Task: estimate the r2SCAN+U result for CdNi₄Mn₇F₂₄ (P312).
Answer: net moment 0.8 μB/atom

Q: What does DFT-r2SCAN give for GdSeF (P4/nmm)?
A: The net moment is 2.3 μB/atom.

Q: What does DFT-r2SCAN give for Fe₂TiSi (Fm3̄m)?
A: The net moment is 0.0 μB/atom.

Task: estimate the r2SCAN+U result for Sr₂MoO₄ (Immm).
Answer: net moment 0.0 μB/atom